r2SCAN meta-GGA gives the Er-Hg compound ErHg2 (P6/mmm, #191) a site moments without 4f moments (Er) of 0.11 μB.

r2SCAN meta-GGA predicts that PmMnOSe2 (P4/nmm, #129) has a site moments without 4f moments (Mn) of 3.94 μB.

r²SCAN+U predicts that Dy2CuB8O16 (P21/c) has a site moments without 4f moments (Cu) of 0.74 μB.